Computed values

In<sub>4</sub>AsPSb<sub>2</sub> [I-4, #82] by DFT (LDA) -> calculated band gap 0.00 eV
BaPt<sub>2</sub>GaGe [P4/nmm, #129] by DFT (r2SCAN) -> states at the Fermi level 0.62 per eV per atom